Calculated properties

DFT (r2SCAN) run on intermetallic ThPtIn (P-62m) finished: bulk resistivity times mean free path along the axis where the product is largest = 42.7 ×10⁻¹⁶ Ω m²
DFT (r2SCAN) run on PrCr2Si2C (P4/mmm) finished: bulk resistivity times mean free path along the axis where the product is largest = 40.0 ×10⁻¹⁶ Ω m²
DFT (r2SCAN) run on intermetallic SrRhCuZn (R3m) finished: bulk resistivity times mean free path along the axis where the product is largest = 31.7 ×10⁻¹⁶ Ω m²
DFT (r2SCAN) run on ScIn2Al (P4/mmm) finished: bulk resistivity times mean free path along the axis where the product is largest = 13.7 ×10⁻¹⁶ Ω m²
DFT (r2SCAN) run on intermetallic Zr4Ru3Pd (Pmmm) finished: bulk resistivity times mean free path along the axis where the product is largest = 14.7 ×10⁻¹⁶ Ω m²
DFT (r2SCAN) run on intermetallic Fe3Ni2Rh2 (C2/m) finished: bulk resistivity times mean free path along the axis where the product is largest = 15.8 ×10⁻¹⁶ Ω m², transport spin polarisation = 49 %
r²SCAN+rVV10 run on platinum iridium telluride PtIr2Te6 (C2/m) finished: bulk resistivity times mean free path along the axis where the product is largest = 50.3 ×10⁻¹⁶ Ω m²
DFT (r2SCAN) run on intermetallic Pt2RhAl (Cmmm) finished: bulk resistivity times mean free path along the axis where the product is largest = 9.88 ×10⁻¹⁶ Ω m²
DFT (r2SCAN) run on intermetallic SrCu2Ga3 (P6/mmm) finished: bulk resistivity times mean free path along the axis where the product is largest = 13.3 ×10⁻¹⁶ Ω m²
DFT (r2SCAN) run on hafnium titanium arsenide HfTiAs2 (R3m) finished: bulk resistivity times mean free path along the axis where the product is largest = 134 ×10⁻¹⁶ Ω m²
DFT (r2SCAN) run on scandium nickel carbide ScNiC2 (P4/nmm) finished: bulk resistivity times mean free path along the axis where the product is largest = 13.9 ×10⁻¹⁶ Ω m²
DFT (r2SCAN) run on intermetallic Y3Au2Ga3 (Cmcm) finished: bulk resistivity times mean free path along the axis where the product is largest = 47.3 ×10⁻¹⁶ Ω m²
DFT (r2SCAN) run on Ta5Pt3 (Cmmm) finished: bulk resistivity times mean free path along the axis where the product is largest = 18.1 ×10⁻¹⁶ Ω m²
DFT (r2SCAN) run on intermetallic Sr2MgNi2 (Immm) finished: bulk resistivity times mean free path along the axis where the product is largest = 27.3 ×10⁻¹⁶ Ω m²
DFT (r2SCAN) run on Sc2ZnP (Amm2) finished: bulk resistivity times mean free path along the axis where the product is largest = 27.4 ×10⁻¹⁶ Ω m²
DFT (r2SCAN) run on intermetallic AgAu6In (Amm2) finished: bulk resistivity times mean free path along the axis where the product is largest = 11.0 ×10⁻¹⁶ Ω m²
DFT (r2SCAN) run on intermetallic Sr5Al6 (P-6m2) finished: bulk resistivity times mean free path along the axis where the product is largest = 33.6 ×10⁻¹⁶ Ω m²
DFT (r2SCAN) run on SrScAg2 (P4/mmm) finished: bulk resistivity times mean free path along the axis where the product is largest = 14.1 ×10⁻¹⁶ Ω m²
DFT (r2SCAN) run on Ba3ZnGe3 (C2/m) finished: bulk resistivity times mean free path along the axis where the product is largest = 221 ×10⁻¹⁶ Ω m²
DFT (r2SCAN) run on tantalum ruthenium phosphide TaRu2P (Pnma) finished: bulk resistivity times mean free path along the axis where the product is largest = 37.9 ×10⁻¹⁶ Ω m²
r²SCAN+rVV10 run on AgIn3Bi (P21/m) finished: bulk resistivity times mean free path along the axis where the product is largest = 20.5 ×10⁻¹⁶ Ω m²
DFT (r2SCAN) run on intermetallic Sc4Ir3Pd (P4/mmm) finished: bulk resistivity times mean free path along the axis where the product is largest = 19.8 ×10⁻¹⁶ Ω m²
DFT (r2SCAN) run on intermetallic YTaSn (P4/nmm) finished: bulk resistivity times mean free path along the axis where the product is largest = 49.1 ×10⁻¹⁶ Ω m², transport spin polarisation = 29 %
DFT (r2SCAN) run on lanthanum rhodium bismuth antimonide La2Rh4Bi3Sb (P-4m2) finished: bulk resistivity times mean free path along the axis where the product is largest = 34.0 ×10⁻¹⁶ Ω m², transport spin polarisation = 20 %
DFT (r2SCAN) run on intermetallic Sc5TiAl6 (Immm) finished: bulk resistivity times mean free path along the axis where the product is largest = 38.5 ×10⁻¹⁶ Ω m²
DFT (r2SCAN) run on CaFe2AsN (Cmcm) finished: bulk resistivity times mean free path along the axis where the product is largest = 693 ×10⁻¹⁶ Ω m²
DFT (r2SCAN) run on La6CoNiSn2 (I4/mmm) finished: bulk resistivity times mean free path along the axis where the product is largest = 44.6 ×10⁻¹⁶ Ω m²
DFT (r2SCAN) run on Sr3Pt2Au (Cmmm) finished: bulk resistivity times mean free path along the axis where the product is largest = 24.0 ×10⁻¹⁶ Ω m²
DFT (r2SCAN) run on intermetallic La2Ag4InSn3 (P-4m2) finished: bulk resistivity times mean free path along the axis where the product is largest = 36.1 ×10⁻¹⁶ Ω m²
DFT (r2SCAN) run on Zr2NiIr2CuAl2 (P-4m2) finished: bulk resistivity times mean free path along the axis where the product is largest = 27.9 ×10⁻¹⁶ Ω m²
DFT (r2SCAN) run on intermetallic Y2Co2Al (C2/c) finished: bulk resistivity times mean free path along the axis where the product is largest = 42.8 ×10⁻¹⁶ Ω m²
DFT (r2SCAN) run on calcium cobalt germanide CaCo6Ge6 (Immm) finished: bulk resistivity times mean free path along the axis where the product is largest = 30.2 ×10⁻¹⁶ Ω m²